Simulation summary

At the r2SCAN meta-GGA level, Al1 Cu1 Hf1 Ni1 (space group P-3m1) shows an imaginary dielectric function ε<sub>2</sub> (interband only) at 0.5 eV of 27, an imaginary dielectric function ε<sub>2</sub> (interband only) at 0.75 eV of 41, an imaginary dielectric function ε<sub>2</sub> (interband only) at 1 eV of 28, an imaginary dielectric function ε<sub>2</sub> (interband only) at 1.25 eV of 22, an imaginary dielectric function ε<sub>2</sub> (interband only) at 1.5 eV of 15 and an imaginary dielectric function ε<sub>2</sub> (interband only) at 2 eV of 16.
According to r2SCAN meta-GGA, N4 Sb3 Th4 (space group Amm2) has an imaginary dielectric function ε<sub>2</sub> (interband only) at 0.5 eV of 36, an imaginary dielectric function ε<sub>2</sub> (interband only) at 0.75 eV of 15, an imaginary dielectric function ε<sub>2</sub> (interband only) at 1 eV of 3.7, an imaginary dielectric function ε<sub>2</sub> (interband only) at 1.25 eV of 1.9, an imaginary dielectric function ε<sub>2</sub> (interband only) at 1.5 eV of 2.4 and an imaginary dielectric function ε<sub>2</sub> (interband only) at 2 eV of 13.
According to r2SCAN meta-GGA, Bi1 Ga5 Sr5 (space group P-6m2) has an imaginary dielectric function ε<sub>2</sub> (interband only) at 3 eV of 13 and an imaginary dielectric function ε<sub>2</sub> (interband only) at 5 eV of 5.9.
According to r2SCAN meta-GGA, As2 Ba1 Bi1 Pd4 (space group P4/mmm) has an imaginary dielectric function ε<sub>2</sub> (interband only) at 0.5 eV of 28, an imaginary dielectric function ε<sub>2</sub> (interband only) at 0.75 eV of 27, an imaginary dielectric function ε<sub>2</sub> (interband only) at 1 eV of 28, an imaginary dielectric function ε<sub>2</sub> (interband only) at 1.25 eV of 25, an imaginary dielectric function ε<sub>2</sub> (interband only) at 1.5 eV of 24 and an imaginary dielectric function ε<sub>2</sub> (interband only) at 2 eV of 9.9.
According to r2SCAN meta-GGA, Ni10 Si2 Tb1 (space group P4/nmm) has an imaginary dielectric function ε<sub>2</sub> (interband only) at 3 eV of 12 and an imaginary dielectric function ε<sub>2</sub> (interband only) at 5 eV of 5.8.
According to r2SCAN meta-GGA, C1 Hf2 Mg1 (space group P6<sub>3</sub>/mmc) has an imaginary dielectric function ε<sub>2</sub> (interband only) at 0.5 eV of 28, an imaginary dielectric function ε<sub>2</sub> (interband only) at 0.75 eV of 17, an imaginary dielectric function ε<sub>2</sub> (interband only) at 1 eV of 20, an imaginary dielectric function ε<sub>2</sub> (interband only) at 1.25 eV of 21, an imaginary dielectric function ε<sub>2</sub> (interband only) at 1.5 eV of 17 and an imaginary dielectric function ε<sub>2</sub> (interband only) at 2 eV of 13.
At the r2SCAN meta-GGA level, Cr1 Rh1 V2 (space group P4/mmm) shows an imaginary dielectric function ε<sub>2</sub> (interband only) at 0.5 eV of 106, an imaginary dielectric function ε<sub>2</sub> (interband only) at 0.75 eV of 51, an imaginary dielectric function ε<sub>2</sub> (interband only) at 1 eV of 36, an imaginary dielectric function ε<sub>2</sub> (interband only) at 1.25 eV of 34, an imaginary dielectric function ε<sub>2</sub> (interband only) at 1.5 eV of 35 and an imaginary dielectric function ε<sub>2</sub> (interband only) at 2 eV of 30.
At the r²SCAN+rVV10 level, Cs2HgOH (space group P21/m) shows an imaginary dielectric function ε<sub>2</sub> (interband only) at 0.5 eV of 9.6, an imaginary dielectric function ε<sub>2</sub> (interband only) at 0.75 eV of 9.4, an imaginary dielectric function ε<sub>2</sub> (interband only) at 1 eV of 5.0, an imaginary dielectric function ε<sub>2</sub> (interband only) at 1.25 eV of 2.4, an imaginary dielectric function ε<sub>2</sub> (interband only) at 1.5 eV of 1.2 and an imaginary dielectric function ε<sub>2</sub> (interband only) at 2 eV of 1.2.
At the r2SCAN meta-GGA level, Sc4Ag3Zn (space group P4/mmm) shows an imaginary dielectric function ε<sub>2</sub> (interband only) at 0.5 eV of 78, an imaginary dielectric function ε<sub>2</sub> (interband only) at 0.75 eV of 24, an imaginary dielectric function ε<sub>2</sub> (interband only) at 1 eV of 14, an imaginary dielectric function ε<sub>2</sub> (interband only) at 1.25 eV of 12, an imaginary dielectric function ε<sub>2</sub> (interband only) at 1.5 eV of 11 and an imaginary dielectric function ε<sub>2</sub> (interband only) at 2 eV of 7.8.
According to r2SCAN meta-GGA, As3 Co2 Pd4 (space group Amm2) has an imaginary dielectric function ε<sub>2</sub> (interband only) at 0.5 eV of 35, an imaginary dielectric function ε<sub>2</sub> (interband only) at 0.75 eV of 39, an imaginary dielectric function ε<sub>2</sub> (interband only) at 1 eV of 37, an imaginary dielectric function ε<sub>2</sub> (interband only) at 1.25 eV of 33, an imaginary dielectric function ε<sub>2</sub> (interband only) at 1.5 eV of 27 and an imaginary dielectric function ε<sub>2</sub> (interband only) at 2 eV of 21.
According to r2SCAN meta-GGA, In1 Ni1 Sc1 Zn1 (space group F-43m) has an imaginary dielectric function ε<sub>2</sub> (interband only) at 3 eV of 16 and an imaginary dielectric function ε<sub>2</sub> (interband only) at 5 eV of 7.6.
At the r2SCAN meta-GGA level, Al4 Ir1 Pd1 Sc2 (space group Amm2) shows an imaginary dielectric function ε<sub>2</sub> (interband only) at 3 eV of 12 and an imaginary dielectric function ε<sub>2</sub> (interband only) at 5 eV of 9.6.
According to r2SCAN meta-GGA, Al2 Ga1 Y6 (space group Immm) has an imaginary dielectric function ε<sub>2</sub> (interband only) at 0.5 eV of 65, an imaginary dielectric function ε<sub>2</sub> (interband only) at 0.75 eV of 43, an imaginary dielectric function ε<sub>2</sub> (interband only) at 1 eV of 38, an imaginary dielectric function ε<sub>2</sub> (interband only) at 1.25 eV of 30, an imaginary dielectric function ε<sub>2</sub> (interband only) at 1.5 eV of 23 and an imaginary dielectric function ε<sub>2</sub> (interband only) at 2 eV of 17.
According to r2SCAN meta-GGA, Cd1 Cs2 F6 Na1 (space group Fm-3m) has an imaginary dielectric function ε<sub>2</sub> (interband only) at 0.5 eV of 0.27, an imaginary dielectric function ε<sub>2</sub> (interband only) at 0.75 eV of 0.78, an imaginary dielectric function ε<sub>2</sub> (interband only) at 1 eV of 2.6, an imaginary dielectric function ε<sub>2</sub> (interband only) at 1.25 eV of 1.7, an imaginary dielectric function ε<sub>2</sub> (interband only) at 1.5 eV of 0.15 and an imaginary dielectric function ε<sub>2</sub> (interband only) at 2 eV of 5.6.
At the r2SCAN meta-GGA level, SrRu2Zn2B (space group P4/mmm) shows an imaginary dielectric function ε<sub>2</sub> (interband only) at 0.5 eV of 45, an imaginary dielectric function ε<sub>2</sub> (interband only) at 0.75 eV of 47, an imaginary dielectric function ε<sub>2</sub> (interband only) at 1 eV of 30, an imaginary dielectric function ε<sub>2</sub> (interband only) at 1.25 eV of 15, an imaginary dielectric function ε<sub>2</sub> (interband only) at 1.5 eV of 9.1 and an imaginary dielectric function ε<sub>2</sub> (interband only) at 2 eV of 8.0.
According to r2SCAN meta-GGA, Ir1 Sc1 Y1 (space group C2/m) has an imaginary dielectric function ε<sub>2</sub> (interband only) at 3 eV of 13 and an imaginary dielectric function ε<sub>2</sub> (interband only) at 5 eV of 9.5.